compound	space group	method	resistivity at 300 K (a) [μΩ cm]	resistivity at 300 K (c) [μΩ cm]
SrIrGe3	I4mm, tetragonal	PBEsol + SOC	34	22
La2Cu2GeSi	P-6m2, hexagonal	DFT (r2SCAN)	42	200